Calculated properties

Crystal	Symmetry	System	Theory	Remark	Result
Ni3Si4	C2/m	-	r2SCAN meta-GGA	metallic, and in good metals electrons carry most of the heat	B/G 2.11; longitudinal acoustic velocity 7.18 km/s; vt 3.87 km/s; average speed of sound 4.32 km/s; ΘD 555 K; amorphous limit of the lattice thermal conductivity 1.5 W/mK
YSi(001) on SrSb2O6(10-12)	-	-	r2SCAN+rVV10	-	d_min (film–substrate) 1.74 angstrom; interface dipole (ID) -0.96 eV
HfAgB	P-3m1	-	r2SCAN meta-GGA	-	ε2^inter(3 eV) 8.7; ε2^inter(5 eV) 7.4
KIn3Cr2O8(OH)6	R-3m	electrons	r2SCAN + spin-orbit coupling	The electrons are so heavy that they may hop rather than move in bands, which the calculation assumes	thermoelectric power at 300 K and a carrier density of 1e+18 cm⁻³ -767 μV/K; thermoelectric power at 300 K and a carrier density of 1e+19 cm⁻³ -569 μV/K; thermoelectric power at 300 K and a carrier density of 1e+20 cm⁻³ -370 μV/K; thermoelectric power at 300 K and a carrier density of 1e+21 cm⁻³ -171 μV/K
Hf4AgAu	P4/mmm	-	r2SCAN meta-GGA	-	electric field gradient Vzz at Ag -7.46 ×10²¹ V/m²; quadrupole asymmetry parameter for silver 0.00
BaSr2CrO5	I4/mcm	at 300 K	r2SCAN+U	-	κL along a in a single 100 nm grain 1.6 W/mK; lattice thermal conductivity along the b axis within a single 100 nm grain 1.6 W/mK; phonon thermal conductivity in the c direction inside one 100 nm grain 1.5 W/mK
KNaMoS4	P2_1/m	-	r2SCAN+rVV10 shifted to the HSE06 gap	-	refractive index at 589 nm at 44° to the c axis 2.72; index of refraction at 26° to the a-axis for a wavelength of 589 nm 2.73; refractive index for 589 nm light polarised parallel to the b-axis 2.87
YSc7	Immm	-	r2SCAN meta-GGA	-	average Bader charge of Y 0.16 e; average Bader charge of Sc -0.02 e
Sr2Rh4Sn3Sb	P-4m2	-	r2SCAN meta-GGA	-	bulk modulus K 100 GPa
Zr6C5	C2/c	-	r2SCAN meta-GGA	-	atomic volume 14.3 A^3/atom
Pd4PtIn	Cmmm	-	r2SCAN meta-GGA	-	reflectivity (450 nm) 58 %; reflectivity (550 nm) 63 %; reflectivity (633 nm) 67 %; reflectivity (650 nm) 67 %
MgSn2	R32	neutral Sn monovacancy (next to 6 Mg and 6 Sn), 24-atom supercell, Sn-rich conditions	MS-PBEl	doubtful: it includes the strain energy of another functional's geometry	energy of formation 0.56 eV
Hg4MnTe4Se	I-4	-	r2SCAN+rVV10	-	elongation of the equilibrium crystal habit 1.232; degree of flatness of the equilibrium particle shape 1; fractional area of the dominant set of symmetry-equivalent faces on the Wulff polyhedron 51 %; Wulff-averaged surface energy 0.30 J m-2; formation energy of a 5 nm nanoparticle -0.165 eV per atom; Wulff crystal sphericity 0.91
YCu3Zn2	Cmmm	-	r2SCAN meta-GGA	-	ε2^inter(0.5 eV) 99; ε2^inter(0.75 eV) 49; ε2^inter(1 eV) 26; ε2^inter(1.25 eV) 22; ε2^inter(1.5 eV) 16; ε2^inter(2 eV) 6.8
MoGeAs	P4/nmm	-	rSCAN	-	atomic volume 16.2 A^3/atom
YZn3Al	I4mm	-	r2SCAN meta-GGA	-	electric field gradient Vzz at Y 3.95 ×10²¹ V/m²; quadrupole asymmetry parameter for yttrium 0.00; electric field gradient Vzz at Al 0.33 ×10²¹ V/m²; quadrupole asymmetry parameter for aluminum 0.00; abs(CQ) for Al 1.18 MHz; highest Al NQR frequency 0.354 MHz